Computed values

r²SCAN run on Cu1 Nb1 Pt1 Rh1 (space group I-4m2) finished: formation enthalpy = -0.5 eV/atom
r²SCAN run on In3 La3 Zn2 (space group Immm) finished: formation enthalpy = -0.5 eV/atom
r²SCAN run on Hf2 P4 Sc1 Y1 (space group P2/m) finished: formation enthalpy = -1.6 eV/atom
HSE06+D3(BJ) run on Pt1 S4 Se2 Sn2 (space group C2/m) (remark: doubtful: it includes the strain energy of another functional's geometry) finished: formation enthalpy = -0.5 eV/atom
r²SCAN+D3(BJ) run on Cd2 Se3 Te1 Zn2 (space group C2) (remark: doubtful: it includes the strain energy of another functional's geometry) finished: formation enthalpy = -0.7 eV/atom
r²SCAN run on In2 O1 Y5 (space group Pnma) finished: formation enthalpy = -1.1 eV/atom
GGA-PBEsol run on W4CoRhAl6 (space group P-3m1) finished: formation enthalpy = -0.3 eV/atom
HSE06 run on Cu2 Ti3 (space group I4/mmm) (remark: doubtful: it includes the strain energy of another functional's geometry) finished: formation enthalpy = 0.0 eV/atom
r²SCAN run on Ag7 Cu1 Ga7 Mn1 O8 S8 (space group P1) finished: formation enthalpy = -1.0 eV/atom
r²SCAN+rVV10 run on Ca4 Se3 (space group R-3m) finished: formation enthalpy = -2.0 eV/atom
r²SCAN run on V0.75Sc0.25B2 (space group P6/mmm), random alloy finished: formation enthalpy = -0.8 eV/atom
r²SCAN run on GeRuSiO6 (space group P42nm) finished: formation enthalpy = -1.9 eV/atom
HSE06 run on Li2Nb2Se3S (space group P3m1) finished: formation enthalpy = -1.3 eV/atom
r²SCAN+rVV10 run on I4 K1 La1 (space group P2/m) finished: formation enthalpy = -1.7 eV/atom
revPBE+D3 run on chalcopyrite CdGeP2 finished: formation enthalpy = -0.1 eV/atom [experiment: formation enthalpy -97.2 kJ/mol]
HSE06 run on SrScCuSeTe2 (space group Cmcm) finished: formation enthalpy = -1.4 eV/atom
vdW-DF3-opt2 run on LiBa4Ga5Se12 (space group P-421c) finished: formation enthalpy = -1.2 eV/atom
r²SCAN run on B2 C1 Rh2 U1 (space group I4/mmm) finished: formation enthalpy = -0.6 eV/atom
r²SCAN run on K3 La3 O8 Pu1 (space group R-3m) finished: formation enthalpy = -3.0 eV/atom
r²SCAN+rVV10 run on SrYInCl6 (space group P-31c) finished: formation enthalpy = -2.4 eV/atom
r²SCAN+U run on Sr4FeSnO8 (space group P4/mmm) finished: formation enthalpy = -2.6 eV/atom
r²SCAN+rVV10 run on Br2 N3 S2 V1 (space group P-1) finished: formation enthalpy = -0.2 eV/atom
HSE06 run on Al1 La1 O5 Sr2 (space group P2_1/c) finished: formation enthalpy = -3.1 eV/atom
r²SCAN+D3(BJ)-ATM run on Cs2Na2MgZnO4 (space group C2) finished: formation enthalpy = -1.8 eV/atom